CoLa2 (C2/m, no. 12); r2SCAN; volume per atom 29 Å³/atom
Y3SiO (Pnma, no. 62); r2SCAN; average Bader volume per Y atom 18.6 Å³; average Bader volume per Si atom 34.1 Å³; average Bader volume per O atom 14.2 Å³